Computed values

According to r²SCAN, AlV4C2S (P-6m2, No. 187) has a net magnetic moment μ of 0.00 μ_B/atom.

At the vdW-DF3-opt2 level, YBCO (Ba2YCu3O7) shows a longitudinal acoustic velocity (vL) of 5.66 km s⁻¹, a transverse sound speed cT of 3.07 km s⁻¹ and a Debye characteristic temperature of 428 K. In experiments on Ba2YCu3O7 (Pmmm), the longitudinal speed of sound is 4.2 km/s (ceramic, 300 K), the transverse speed of sound is 2.6 km/s (ceramic, 300 K) and the Debye temperature is 410 K (Y-123, calorimetric, from C/T fit for T^2 = 40-100 K2, low-temperature specific heat).